Computed values

Task: estimate the r2SCAN+SOC result for A15 Cr3Pt (space group #223) (at 6 GPa).
Answer: density of states within about 0.2 eV of the Fermi energy 1.385 states/eV per atom

Q: What does r2SCAN give for CsBaPO4 (space group #11)?
A: The energy separation ΔE to the next valence band is 0.00 eV.

Q: What does r2SCAN give for M'-thulium tantalate (at 300 K)?
A: The phonon frequency below which 50% of the heat is carried is 67 cm⁻¹ and the phonon frequency below which 90% of the heat is carried is 310 cm⁻¹.

Q: What does r2SCAN give for Na2GeBr2Cl2 (space group #65)?
A: The softest optical mode frequency at q = 0 (negative if unstable) is -34.27 cm⁻¹, the average high-frequency dielectric constant is 3.467 and the long-wavelength index of refraction (isotropic average) is 1.862.

Q: What does r2SCAN+rVV10 give for Ni5GeS2 (space group #139)?
A: The modulus of rigidity is 44.7 GPa, the Young's modulus of elasticity is 110 GPa, the negative ratio of transverse to axial strain is 0.23, the ρ_calc is 6.67 g/cc, the bulk modulus (K) is 58.2 GPa and the universal anisotropy factor A_U is 1.9.

Q: What does BLYP give for ZrNb3C4 (space group Cmmm)?
A: The density of states within about 0.2 eV of the Fermi energy is 0.383 states/eV per atom.

Q: What does r2SCAN give for LiTaO2 (space group #194)?
A: The rate of change of the top mode's frequency with pressure is 4.2 cm-1/GPa, the γ_i of the highest-frequency mode is 1.01, the lowest mode Grüneisen constant from 50 cm-1 upwards is 0.66 and the incompressibility is 165 GPa.

Task: estimate the PBEsol result for Mn substituting for Co in CoCu2Al2 (space group I4mm) (1 in 5).
Answer: substitutional energy 0.56 eV

Q: What does HSE06 give for a Nb(Li) center in lithium triniobate (space group #63)?
A: The E(+4/+3) - E_VBM is 2.87 eV and the E_CBM - E(+4/+3) is 1.28 eV.

Task: estimate the r2SCAN result for Sc3Co2ZnIn3 (space group #174).
Answer: net spin moment 0.09 μ_B/atom

Task: estimate the r2SCAN result for Y5Co2Al2 (space group #55).
Answer: cell volume per atom 23.0 A^3/atom

Q: What does r2SCAN give for the (10-2) surface of Ca3NbO6 (space group P21/c) (ending in half a plane of Ca over O)?
A: The azimuthally averaged tensile surface stress is 1.4 N/m.

Q: What does r2SCAN+U give for KNpF6 (space group #166)?
A: The distance to the convex hull is 8 meV/atom and the ρ_calc is 3.10 g/cc.

Task: estimate the PBEsol result for Zr3Zn4Si2 (space group P-62m) (remark: without LO-TO splitting).
Answer: ω_max(Γ) 344 cm⁻¹

Q: What does r2SCAN+U give for Ti7Tc3O20 (space group I41md)?
A: The E_form is -2.83 eV per atom.

Task: estimate the r2SCAN+U, scaled to measurement result for MgInO(BO3) (space group Pnma).
Answer: r2SCAN+U-derived photon energy of Mn(II) emission 1.87 eV

Task: estimate the r2SCAN+rVV10 result for CrTeSe4 (space group #10).
Answer: average vibrational frequency of the chromium atoms 219 cm⁻¹, average vibrational frequency of the tellurium atoms 124 cm⁻¹ and average vibrational frequency of the selenium atoms 137 cm⁻¹

Task: estimate the PBEsol result for an Au(Cd) center in TlCdZrF7 (space group #63) (1 in 4) (remark: doubtful).
Answer: calculated maximum gap around the Fermi energy 2.777 eV

Task: estimate the r2SCAN+rVV10 result for amorphous Ta–Ti–O (18.2 at.% Ta, 12.1 at.% Ti and 69.7 at.% O) (remark: a learned potential made the glass).
Answer: average O Born effective charge Z* -2.59 e, average Ta Born effective charge Z* 6.51 e and average Ti Born effective charge Z* 5.16 e

Q: What does r2SCAN give for GdLu3S6 (space group #11) (at 600 K)?
A: The lattice contribution to the thermal conductivity along a within one grain of size 100 nm is 0.96 W/(m·K), the lattice thermal conductivity along the b axis within a single 100 nm grain is 1.8 W/(m·K) and the c-axis κ_ph within one 100 nm crystallite is 1.2 W/(m·K).

Q: What does r2SCAN give for Mn2FeAl3 (space group #123)?
A: The D(E_F) is 0.48 per eV per atom.

Task: estimate the r2SCAN + SOC result for valence-band holes in tribarium tungstate (space group #12).
Answer: thermoelectric power at 300 K and a carrier density of 1e+18 cm⁻³ 584 μV/K, thermoelectric power at 300 K and a carrier density of 1e+19 cm⁻³ 387 μV/K, thermoelectric power at 300 K and a carrier density of 1e+20 cm⁻³ 199 μV/K and thermoelectric power at 300 K and a carrier density of 1e+21 cm⁻³ 78 μV/K

Q: What does N12-SX give for the (100) surface of Pb4SnSSe4 (space group I4/m) (14.3 Å film)?
A: The calculated minimum direct energy gap is 0.911 eV.

Q: What does r2SCAN with HSE06 band edges give for V on Zn's site in CaZnOS (space group P63mc) (remark: further charges may be stable)?
A: The E_CBM - E(+3/+2) is 3.99 eV, the E(+2/+1) - E_VBM is 0.75 eV, the E_CBM - E(+2/+1) is 3.30 eV, the E(+1/0) - E_VBM is 2.64 eV and the donor ionization energy (+1/0) is 1.40 eV.